Simulation summary

With DFT-r2SCAN, we obtain for BIT (Bi₄Ti₃O₁₂) (#9) an elastic constant (C44) of 36.4 GPa, an elastic constant (C55) of 60.3 GPa, an elastic constant (C66) of 49.3 GPa, an elastic constant (C15) of 7.0 GPa, an elastic constant (C25) of 6.6 GPa and an elastic constant (C35) of 7.1 GPa.
With HSE06, as a correction to r2SCAN+rVV10, we obtain for Bi₂Sn₂S₅(0001) surface (#164) a surface ionisation energy by HSE06 of 5.86 eV and a surface electron affinity by HSE06 of 5.12 eV.
Calculations on Pt₇Al(103) surface (#127) with DFT-r2SCAN yield a surface energy of 1.86 J/m².
Calculations on La₂PN₄ (#62) with DFT-r2SCAN yield a density of 6.15 g/cm³.
With PET-OMat-S (machine-learned potential), we obtain for CsCl-type cobalt monosilicide (#221) (uniaxially strained by +0.5% along [001]) a lowest optical phonon at the zone centre (negative if imaginary) of 264.9 cm⁻¹.
With DFT-HSE06, we obtain for Zn₂Cd₄SeTe₅ (#156) ((0001) plane strained biaxially by -3%) a calculated band gap of 1.31 eV.
Calculations on BaLa₅Zn₆ (#65) with DFT-r2SCAN yield a mean Bader basin volume (Ba) of 27.8 Å³, a mean Bader basin volume (La) of 26.3 Å³ and a mean Bader basin volume (Zn) of 28.2 Å³.
With optPBE-vdW, we obtain for Bi₂STeI₂ (#156) (remark: without LO-TO splitting) a highest zone-center phonon frequency of 214 cm⁻¹.
With r2SCAN+rVV10, we obtain for Tl2Mn2TiTe6 (C2/m) a calculated band gap of 0.00 eV.
With DFT-r2SCAN, we obtain for Nb₄InSiC₂ (#187) (remark: metallic, and in good metals electrons carry most of the heat) an electronic thermal conductivity by Wiedemann Franz at 300 K of 22 W/(m K), a bulk over shear modulus of 1.97, a longitudinal sound speed of 6.46 km/s, a transverse sound speed of 3.56 km/s, a mean sound speed of 3.97 km/s, a Debye temperature of 480 K and a minimum lattice thermal conductivity of 1.2 W/(m K).
Calculations on Mo₄O₄(PO₄)₅ (#9) with r2SCAN+U yield an electron density of states mass of 8.8 m_e, an effective density of conduction states at 300 K of 6.5e+20 per cm³, a distance to the next conduction band of its spin of 0.00 eV, a distance to the conduction bottom of the other spin of 0.03 eV, a hole mass of 12 m_e and a hole density of states mass of 9.0 m_e.
With DFT-r2SCAN, we obtain for MgMo2Ir3 (P4/mmm) a mean Bader charge (Mg) of 1.59 e, a mean Bader charge (Mo) of 0.94 e and a mean Bader charge (Ir) of -1.16 e.
With DFT-r2SCAN, we obtain for Ba₃Ag₂In₄ (#12) a states at the Fermi level of 0.68 per eV per atom.
With DFT-HSE06, we obtain for TiMoGe₂Si₂ (#22) a density of states within about 0.2 eV of the Fermi level of 0.212 states/eV per atom, a shear modulus (Hill average) of 120.4 GPa, a Young's modulus (Hill average) of 290.3 GPa, a Poisson's ratio (Hill average) of 0.205, a longitudinal speed of sound in a polycrystal of 7.000 km/s and a transverse speed of sound in a polycrystal of 4.261 km/s.
With r2SCAN+rVV10, we obtain for K2ZnSiTe4 (I-42m) a mean electron effective mass of 0.35 electron masses.
With r2SCAN+rVV10, we obtain for Cu₂O(111) on a Ba₅Nb₄O₁₅(0001) substrate a work of separation of 0.99 J/m², a shortest distance across of 1.91 Å and an interface dipole of 2.48 eV.